When Ni7(TeO3)6Cl2 [R-3] is calculated with r2SCAN+U, the single-crystal elastic constant C15 is -3.4 GPa.

We ran r²SCAN on RbClO2 [Cmcm] and found that its single-crystal elastic constant C44 is 8.1 GPa, its single-crystal elastic constant C55 is 5.7 GPa and its single-crystal elastic constant C66 is 12.3 GPa.

We ran r2SCAN+rVV10 on C13H17BCl2N2 [Cc] and found that its single-crystal elastic constant C44 is 3.6 GPa, its single-crystal elastic constant C55 is 5.0 GPa, its single-crystal elastic constant C66 is 5.6 GPa, its single-crystal elastic constant C15 is 1.8 GPa, its single-crystal elastic constant C25 is -1.1 GPa and its single-crystal elastic constant C35 is 0.6 GPa.

We ran r²SCAN on TaNiAu [Imm2] and found that its single-crystal elastic constant C11 is 244 GPa, its single-crystal elastic constant C12 is 225 GPa, its single-crystal elastic constant C13 is 162 GPa, its single-crystal elastic constant C22 is 254 GPa, its single-crystal elastic constant C23 is 191 GPa and its single-crystal elastic constant C33 is 331 GPa.

We ran r²SCAN on Sr2PtSi3 [Fmmm] and found that its single-crystal elastic constant C44 is 37.0 GPa, its single-crystal elastic constant C55 is 62.6 GPa and its single-crystal elastic constant C66 is 36.2 GPa.

When Cr2Ti3Nb(PO4)6 [P1] is calculated with r2SCAN+U, the single-crystal elastic constant C45 is 5.2 GPa, the single-crystal elastic constant C46 is 3.5 GPa and the single-crystal elastic constant C56 is -3.9 GPa.

When Ba2CaTeO6 [Fm-3m] is calculated with r²SCAN, the single-crystal elastic constant C11 is 230 GPa, the single-crystal elastic constant C12 is 61.7 GPa and the single-crystal elastic constant C44 is 64.6 GPa.

When RhIr2Cu [C2/m] is calculated with r²SCAN, the single-crystal elastic constant C11 is 521 GPa, the single-crystal elastic constant C12 is 141 GPa, the single-crystal elastic constant C13 is 189 GPa, the single-crystal elastic constant C22 is 558 GPa, the single-crystal elastic constant C23 is 206 GPa and the single-crystal elastic constant C33 is 505 GPa.

We ran r²SCAN on Y4N2SeS2 [C2/m] and found that its single-crystal elastic constant C46 is -5.9 GPa.

We ran r²SCAN on ScZrN [P3m1] and found that its single-crystal elastic constant C11 is 269 GPa, its single-crystal elastic constant C12 is 53.6 GPa, its single-crystal elastic constant C13 is 55.6 GPa, its single-crystal elastic constant C33 is 233 GPa, its single-crystal elastic constant C44 is 17.2 GPa and its single-crystal elastic constant C14 is 23.3 GPa.

We ran r2SCAN+rVV10 on CuHg2GaSe4 [I-4] and found that its single-crystal elastic constant C16 is -0.6 GPa.

We ran r2SCAN+rVV10 on YSbS3 [P21/m] and found that its single-crystal elastic constant C46 is 2.2 GPa.

We ran r²SCAN on Lu2Hf2O7 [C2/m] and found that its single-crystal elastic constant C11 is 295 GPa, its single-crystal elastic constant C12 is 105 GPa, its single-crystal elastic constant C13 is 103 GPa, its single-crystal elastic constant C22 is 133 GPa, its single-crystal elastic constant C23 is 80.9 GPa and its single-crystal elastic constant C33 is 182 GPa.

We ran r2SCAN+rVV10 and r2SCAN on Cs2Te3 [Cmc21] and found that its single-crystal elastic constant C11 is 24.7 GPa, its single-crystal elastic constant C12 is 11.0 GPa, its single-crystal elastic constant C13 is 7.9 GPa, its single-crystal elastic constant C22 is 22.9 GPa, its single-crystal elastic constant C23 is 8.4 GPa and its single-crystal elastic constant C33 is 22.2 GPa.

We ran r2SCAN+rVV10 on InGeTe3 [P2_1/m] (remark: elastically unstable) and found that its single-crystal elastic constant C11 is 56.2 GPa, its single-crystal elastic constant C12 is 25.7 GPa, its single-crystal elastic constant C13 is 19.9 GPa, its single-crystal elastic constant C22 is 62.5 GPa, its single-crystal elastic constant C23 is 21.3 GPa and its single-crystal elastic constant C33 is 58.5 GPa.

We ran r²SCAN on LiBiO3 [Pccn] and found that its single-crystal elastic constant C11 is 138 GPa, its single-crystal elastic constant C12 is 69.6 GPa, its single-crystal elastic constant C13 is 43.9 GPa, its single-crystal elastic constant C22 is 197 GPa, its single-crystal elastic constant C23 is 67.8 GPa and its single-crystal elastic constant C33 is 216 GPa.

We ran r²SCAN on CaMg2Zn3 [P6_3/mmc] and found that its single-crystal elastic constant C11 is 85.6 GPa, its single-crystal elastic constant C12 is 38.0 GPa, its single-crystal elastic constant C13 is 24.2 GPa, its single-crystal elastic constant C33 is 84.4 GPa and its single-crystal elastic constant C44 is 25.5 GPa.

When Mo5B6 [Cmmm] is calculated with r²SCAN, the single-crystal elastic constant C44 is 211 GPa, the single-crystal elastic constant C55 is 237 GPa and the single-crystal elastic constant C66 is 221 GPa.

When Ca3Mn3N5 [P-1] is calculated with r²SCAN, the single-crystal elastic constant C24 is 5.7 GPa, the single-crystal elastic constant C25 is -1.0 GPa, the single-crystal elastic constant C26 is 20.8 GPa, the single-crystal elastic constant C34 is 1.8 GPa, the single-crystal elastic constant C35 is -15.1 GPa and the single-crystal elastic constant C36 is 8.1 GPa.

We ran r²SCAN on Ti2TeS2 [P2_1/m] and found that its single-crystal elastic constant C46 is 6.6 GPa.

When Sc2Se3 [P2_1/m] is calculated with r2SCAN+rVV10, the single-crystal elastic constant C46 is 7.4 GPa.

When Bi6ZrO8(PO4)2 [C2] is calculated with r²SCAN, the single-crystal elastic constant C44 is 34.8 GPa, the single-crystal elastic constant C55 is 35.9 GPa, the single-crystal elastic constant C66 is 6.2 GPa, the single-crystal elastic constant C15 is -12.9 GPa, the single-crystal elastic constant C25 is -8.0 GPa and the single-crystal elastic constant C35 is -12.8 GPa.

When MnGa2Br8 [C2/m] is calculated with r2SCAN+U+rVV10, the single-crystal elastic constant C46 is -1.5 GPa.

We ran r²SCAN on Ca3Pd [Cmcm] and found that its single-crystal elastic constant C44 is 11.1 GPa, its single-crystal elastic constant C55 is 19.3 GPa and its single-crystal elastic constant C66 is 15.5 GPa.

When TiPN3 [P-1] is calculated with r²SCAN, the single-crystal elastic constant C24 is 31.2 GPa, the single-crystal elastic constant C25 is 5.1 GPa, the single-crystal elastic constant C26 is 37.8 GPa, the single-crystal elastic constant C34 is -27.7 GPa, the single-crystal elastic constant C35 is 2.7 GPa and the single-crystal elastic constant C36 is 15.7 GPa.

We ran r²SCAN on TiMn4Al3 [P4/mmm] and found that its single-crystal elastic constant C11 is 101 GPa, its single-crystal elastic constant C12 is 98.8 GPa, its single-crystal elastic constant C13 is 69.8 GPa, its single-crystal elastic constant C33 is 141 GPa, its single-crystal elastic constant C44 is 106 GPa and its single-crystal elastic constant C66 is 110 GPa.

We ran r²SCAN on NiAu2Zn3 [P4/mmm] and found that its single-crystal elastic constant C11 is 156 GPa, its single-crystal elastic constant C12 is 142 GPa, its single-crystal elastic constant C13 is 138 GPa, its single-crystal elastic constant C33 is 156 GPa, its single-crystal elastic constant C44 is 57.8 GPa and its single-crystal elastic constant C66 is 66.6 GPa.

We ran r²SCAN on ZrGa2 [Imma] and found that its single-crystal elastic constant C44 is 89.8 GPa, its single-crystal elastic constant C55 is 55.9 GPa and its single-crystal elastic constant C66 is 96.1 GPa.

We ran r2SCAN+rVV10 on Cs2Cu2TiS4 [P4_2/mcm] and found that its single-crystal elastic constant C11 is 83.0 GPa, its single-crystal elastic constant C12 is 17.9 GPa, its single-crystal elastic constant C13 is 24.9 GPa, its single-crystal elastic constant C33 is 58.5 GPa, its single-crystal elastic constant C44 is 24.2 GPa and its single-crystal elastic constant C66 is 25.5 GPa.

When V4Fe3Co [P4/mmm] is calculated with r²SCAN, the single-crystal elastic constant C11 is 249 GPa, the single-crystal elastic constant C12 is 84.4 GPa, the single-crystal elastic constant C13 is 85.3 GPa, the single-crystal elastic constant C33 is 252 GPa, the single-crystal elastic constant C44 is 100 GPa and the single-crystal elastic constant C66 is 104 GPa.

When KBe2(BO3)F2 [R32] is calculated with r²SCAN, the single-crystal elastic constant C11 is 240 GPa, the single-crystal elastic constant C12 is 65.6 GPa, the single-crystal elastic constant C13 is 19.2 GPa, the single-crystal elastic constant C33 is 28.4 GPa, the single-crystal elastic constant C44 is 21.9 GPa and the single-crystal elastic constant C14 is 6.5 GPa.

We ran r²SCAN on CaPt4Zn8 [I4/mmm] and found that its single-crystal elastic constant C11 is 215 GPa, its single-crystal elastic constant C12 is 65.0 GPa, its single-crystal elastic constant C13 is 76.6 GPa, its single-crystal elastic constant C33 is 273 GPa, its single-crystal elastic constant C44 is 42.4 GPa and its single-crystal elastic constant C66 is 19.9 GPa.